Calculated properties

monolayer magnesium bromide stacked on monolayer palladium disulfide by r2SCAN+rVV10 with HSE06 band edges => CBO (MgBr2 − PdS2) 1.77 eV
monolayer tungsten sulfoselenide stacked on monolayer MoSeTe by r2SCAN+rVV10 with HSE06 band edges => CBO (WSeS − MoSeTe) -0.534 eV